Calculated properties

Q: What does HSE06 hybrid DFT give for Na<sub>2</sub>La<sub>2</sub>SeS<sub>3</sub> (Cm) (remark: doubtful: it includes the strain energy of another functional's geometry)?
A: The energy of mixing from NaLaSe2 and NaLaS2 in the R-3m structure is 3.467 meV/atom.